We ran PET-OMAD-S (machine-learned potential) on tantalum niobium phosphide (TaNbP2) (P4/mmm) and found that its unit cell volume is 63.39 Å³ and its number of atoms in the cell is 4.

We ran DFT-PBE on RuMo (R-3m) and found that its unit cell volume (hexagonal axes) is 89.30 Å³ and its number of atoms in the cell is 6.

When TiSi2C3 (P3m1) is calculated with DFT-PBEsol, the unit cell volume is 67.28 Å³ and the number of formula units Z is 1.

When the Pt-Ni-Al compound PtNi4Al5 (P4/mmm) is calculated with rev-vdW-DF2, the unit cell volume is 124.6 Å³, the number of formula units Z is 1 and the volume per atom is 12.46 Å³.

When CeB4 (P4/mbm) is calculated with MACE-MPA-0 (a learned potential that was trained on PBE), at its own relaxed structure and not DFT's, the unit cell volume (Z = 4) is 210.2 Å³ and the volume per atom is 10.51 Å³.

We ran rVV10 on RDP (RDP) (I-42d) and found that its unit cell volume is 416.0 Å³ and its number of formula units Z is 4.

When titanium tin fluoride (TiSnF8) (C2) is calculated with r2SCAN+rVV10, the unit cell volume is 261.8 Å³ and the number of atoms in the cell is 20.

When nickel monogermanide (NiGe) (P213) is calculated with DFT-PBEsol, the unit cell volume is 101.2 Å³ and the number of formula units Z is 4.

When Ba4Cd4P4BrCl3 (R3m) is calculated with rev-vdW-DF2, the unit cell volume (hexagonal axes) is 1426 Å³ and the number of formula units Z is 3.

When nickel tungsten oxide (NiW2O6) (P42/mnm) is calculated with r2SCAN+U, the unit cell volume is 193.7 Å³, the number of atoms in the cell is 18 and the volume per atom is 10.76 Å³.

When the Al-Ni compound AlNi (R-3m) is calculated with DFT-PBEsol, the unit cell volume (hexagonal axes, Z = 3) is 73.11 Å³.

When BaIn2B2O7 (Cmcm) is calculated with DFT-r2SCAN, the unit cell volume (48 atoms) is 679.0 Å³ and the volume per atom is 14.15 Å³.

When magnesium cadmium tin antimonide (MgCdSn2Sb4) (I-4) is calculated with rev-vdW-DF2, the unit cell volume is 580.8 Å³ and the number of atoms in the cell is 16.

We ran DFT-PBEsol on the Zr-V-W-Mo compound Zr2V3W4Mo (Cmm2) and found that its unit cell volume is 314.0 Å³ and its number of atoms in the cell is 20.

When barium strontium vanadium oxide (BaSr2V3O9) (C2221) is calculated with PBE+U, the unit cell volume (60 atoms) is 765.6 Å³.

We ran DFT-PBEsol on SnGeSe2 (P4/mmm) and found that its unit cell volume is 95.77 Å³ and its number of atoms in the cell is 4.

When Na3LiPu3S8 (R-3m) is calculated with DFT-r2SCAN, the unit cell volume (hexagonal axes, 45 atoms) is 1066 Å³ and the volume per atom is 23.70 Å³.

We ran HSE06+D3(BJ) on GeH3BrClF (Pnma) and found that its unit cell volume (28 atoms) is 561.8 Å³.

We ran rigid-ion Morse (force field) on Zn12SiGe5O24 (P1) (remark: doubtful: the cell isn't fully relaxed) and found that its unit cell volume is 549.1 Å³ and its number of atoms in the cell is 42.

When the Pd-Pt-In-Al compound Pd7PtIn2Al2 (Pm) is calculated with r2SCAN+rVV10, the unit cell volume (12 atoms) is 183.7 Å³ and the volume per atom is 15.31 Å³.

We ran DFT-PBEsol on Hg3SSe2 (Cmc21) and found that its unit cell volume is 667.6 Å³ and its number of formula units Z is 4.

When PtPdGeSi (P4mm) is calculated with DFT-PBEsol, the unit cell volume is 59.62 Å³ and the number of formula units Z is 1.

When ZnIn2Br4 (P42/mcm) is calculated with r2SCAN+rVV10, the unit cell volume (Z = 2) is 433.7 Å³.

We ran DFT-PBE on Föppl-structure dilithium peroxide and found that its unit cell volume (8 atoms) is 66.35 Å³ and its volume per atom is 8.294 Å³.

We ran PET-OMat-S (machine-learned potential) on tantalum molybdenum aluminum carbide (Ta3Mo3Al2C4) (P-3m1) and found that its unit cell volume is 155.4 Å³ and its number of atoms in the cell is 12.

When Y2S2Te (Immm) is calculated with r2SCAN+D3(BJ), the unit cell volume is 297.9 Å³, the number of formula units Z is 2 and the volume per atom is 29.79 Å³.

We ran r2SCAN+U on lanthanum copper oxide (LaCuO3) (Cmme) and found that its unit cell volume is 279.8 Å³, its number of atoms in the cell is 20 and its volume per atom is 13.99 Å³.

We ran DFT-r2SCAN on Ge3Pb6C (R3m) and found that its unit cell volume (hexagonal axes) is 936.1 Å³ and its number of formula units Z is 3.

When GeSnSi2O8 (P3) is calculated with SevenNet-0 (machine-learned potential), the unit cell volume is 223.8 Å³, the number of atoms in the cell is 12 and the volume per atom is 18.65 Å³.

We ran r2SCAN+U on nickel tungsten oxide (Ni2WO6) (P-1) and found that its unit cell volume (72 atoms) is 764.6 Å³.

When Nb2NiCo3 (P63/mmc) is calculated with DFT-r2SCAN, the unit cell volume is 149.4 Å³ and the number of formula units Z is 2.

We ran r2SCAN+rVV10 on Ba2BiSbBr2 (P-4m2) and found that its unit cell volume is 205.5 Å³ and its number of formula units Z is 1.